First-principles data

[a search for surface states (r2SCAN)] La2Zr2O7 (lanthanum zirconate) (Fd-3m) (remark: a learned potential puts a cut that couldn't be used 0.40 J/m² lower): calculated extension of empty surface states into the gap from the conduction band edge = 1.39 eV, calculated energy by which filled surface states extend into the bandgap = 0.77 eV, calculated total extent of surface states into the band gap = 2.16 eV
[a search for surface states (r2SCAN)] CuTaO3 (Cmcm) (remark: a learned potential puts a cut that couldn't be used 0.23 J/m² lower; the crystal distorts in a learned potential): calculated extension of empty surface states into the gap from the conduction band edge = 0.00 eV, calculated energy by which filled surface states extend into the bandgap = 0.00 eV, calculated total extent of surface states into the band gap = 0.00 eV